DFT results

r²SCAN+rVV10 run on HgZnBe2Te4 (space group I-4) finished: volumetric mass density = 6.23 g/cc, E_compound − E_competing phases = 15 meV/atom, atomisation energy per atom = 2.90 eV/atom
r²SCAN run on ThGaSi (space group P-6m2) finished: volumetric mass density = 8.54 g/cc, E_compound − E_competing phases = 54 meV/atom, atomisation energy per atom = 5.11 eV/atom, electronic density of states at the Fermi level N(EF) = 0.94 per eV per atom
r²SCAN run on Cs2MnS2 (space group Ibam, no. 72) finished: volumetric mass density = 3.88 g/cc, E_compound − E_competing phases = -41 meV/atom, atomisation energy per atom = 3.44 eV/atom
r²SCAN run on NaTlZn3O4 (space group P21/c, no. 14) finished: volumetric mass density = 6.14 g/cc, E_compound − E_competing phases = 80 meV/atom
r²SCAN run on LaPd2ZnGa (space group I-4m2) (remark: elastically unstable) finished: volumetric mass density = 8.21 g/cc
r²SCAN run on CaCSbF (space group Pm, no. 6) finished: volumetric mass density = 4.19 g/cc, E_compound − E_competing phases = 76 meV/atom, atomisation energy per atom = 5.07 eV/atom, electronic density of states at the Fermi level N(EF) = 0.06 per eV per atom
r²SCAN+rVV10 run on CdSn3O4 (space group Pmm2, no. 25) finished: volumetric mass density = 6.612 g/cc, mean nearest-neighbour distance = 2.167 Å, a-axis lattice constant = 3.748 Å, unit cell dimension b = 7.674 Å, c-axis length = 4.650 Å, avg. NN distance at the Cd site (4 neighbors) = 2.264 Å
a learned potential run on amorphous Al63Si37 oxynitride with 37% N finished: specific mass = 2.896 g/cc, atomic density (N) = 86.030 atoms/nm³, average coordination number of the cations = 4.197
r²SCAN run on Zn2Sn2Sb3P (space group C2) finished: volumetric mass density = 5.46 g/cc, E_compound − E_competing phases = 22 meV/atom, atomisation energy per atom = 2.67 eV/atom
r²SCAN run on La2HfZrO7 (space group Cm), at 10 GPa finished: volumetric mass density = 7.737 g/cc, mean nearest-neighbour distance = 2.166 Å, minimum distance from Hf to its nearest neighbors = 2.136 Å, d_max from Hf to its first coordination shell = 2.136 Å, relative volume change = -29.08 %
r²SCAN run on hexagonal ZnSe finished: volumetric mass density = 5.27 g/cc, E_compound − E_competing phases = -523 meV/atom, atomisation energy per atom = 2.85 eV/atom [lab value: density = 5.26 g/cm³ (wurtzite, 300 K); ZnSe (F-43m): cohesive energy = 2.58 eV per atom]
r²SCAN+rVV10 run on CdGa4As4S (space group Cm, no. 8) finished: volumetric mass density = 5.23 g/cc, E_compound − E_competing phases = 23 meV/atom, atomisation energy per atom = 3.36 eV/atom